Computed values

| Crystal | Symmetry | Case | Method | Remark | Result |
|---|---|---|---|---|---|
| Ti3CrN2 | Imma | - | DFT (PBEsol) | - | density of states within about 0.4 eV of the Fermi level 0.714 states/eV per atom; spin polarisation near the Fermi level 12.72 %; largest spin moment on one atom 0.752 μB |
| SrBePF | P4/nmm | - | r2SCAN meta-GGA | - | energy of formation -2.13 eV per atom |
| Th-Au compound Th3Au4 | R-3, No. 148 | - | r2SCAN meta-GGA | - | resistivity times mean free path along worst axis 29.4 ×10⁻¹⁶ Ω m² |
| Ba3GaSb2O9 | P-3m1, No. 164 | - | r2SCAN meta-GGA | - | resistivity times mean free path along worst axis 135 ×10⁻¹⁶ Ω m² |
| Ba-Ga-Sn compound Ba2GaSn6 | Fm-3m, No. 225 | - | r2SCAN meta-GGA | - | absorption of a small sphere in water (400 to 700 nm) 12 μm²/μm³; absorption of a small sphere in water (700 to 1350 nm) 3.9 μm²/μm³ |
| γ-indium(II) selenide | R3m, No. 160 | V_Se (q = 0) center, Wyckoff position 3a at (0, 0, 0.49), Se-rich limit | r2SCAN+rVV10 | - | unrelaxed formation energy 3.06 eV; change of net moment 0.0 μB |
| InAlTe3 (indium aluminum telluride) | Cc, No. 9 | - | r2SCAN+rVV10 | - | net moment 0.00 μB per atom |
| half-Heusler ScAuSn (100) surface | F-43m, No. 216 | outermost layer a half layer of Au, subsurface ScSn, from the bulk band edges | HSE06 hybrid DFT | - | surface electron affinity 3.74 eV |
| BiPdS (bismuth palladium sulfide) | P213, No. 198 | - | r2SCAN meta-GGA | - | nearest neighbours (Pd–S) 2.56 Å; nearest neighbours (Bi–S) 2.64 Å |
| aluminium selenide | Cc, No. 9 | - | r2SCAN+rVV10 | - | electron mass (along [101]) 0.27 m_e; electron mass (along b) 0.48 m_e; electron mass (along [10−1]) 0.58 m_e |
| ordered ZnW0.5Mo0.5N2 | P-6m2, No. 187 | - | SCAN+rVV10 | - | mean electron mass 0.49 electron masses |
| Ca2(O2)F5 | Cmmm | - | r2SCAN meta-GGA | has imaginary modes; may be too low, without LO-TO splitting | highest phonon frequency 1734 cm-1 |
| RbMnAs (rubidium manganese arsenide) | P4/nmm, No. 129 | - | r2SCAN+rVV10 | - | nearest neighbours (Mn–As) 2.60 Å; nearest neighbours (Rb–As) 3.44 Å |
| KLiSe (potassium lithium selenide) | P4/nmm, No. 129 | - | r2SCAN shifted to the HSE06 gap | - | onset of direct absorption at 1 per μm 3.59 eV; calculated onset above band gap 0.05 eV; onset of direct absorption at 10 per μm 4.35 eV; direct absorption at 589 nm 0.00 per μm; efficiency of an ideal solar cell 0.5 μm thick by direct absorption 0.9 % |
| Mg3Rh2Ga3 | Cmcm | - | r2SCAN meta-GGA | - | colour CIELAB (L*) 77; colour CIELAB (a*) 2; colour CIELAB (b*) -1; colour CIELAB (C*) 2 |
| BaCo2In9 | P6/mmm | - | r2SCAN meta-GGA | - | interband ε2 (3 eV) 19; interband ε2 (5 eV) 5.4 |